First-principles data

- In2S3 (Pbcn): GGA-PBEsol lowest optical phonon at the zone centre (negative if imaginary) 56.76 cm⁻¹
- 1T-titanium(IV) selenide: HSE06+D3(BJ) lowest optical phonon at the zone centre (negative if imaginary) 152.3 cm⁻¹
- BaSrBi2O2Te3 (Cm), on the lattice of BaSrBi2O2Se3: HSE06 lowest optical phonon at the zone centre (negative if imaginary) 49.83 cm⁻¹
- Cu2CdSiS4 (Pmn21), at 2.5 GPa: r²SCAN lowest optical phonon at the zone centre (negative if imaginary) 48.71 cm⁻¹, mean electronic relative permittivity 6.760, long-wavelength refractive index (mean over directions) 2.600
- MoSTe (F-43m): r²SCAN lowest optical phonon at the zone centre (negative if imaginary) 76.83 cm⁻¹
- In2LuN4Sc (I4/mmm), pressurized to 8 GPa: PET-OMAD-S (machine-learned potential) lowest optical phonon at the zone centre (negative if imaginary) 133.0 cm⁻¹
- Mg2Ti2Pd (I4/mmm): HISS lowest optical phonon at the zone centre (negative if imaginary) 83.01 cm⁻¹
- AgSbSn (P3m1): PET-OMAD-S (machine-learned potential) lowest optical phonon at the zone centre (negative if imaginary) 83.95 cm⁻¹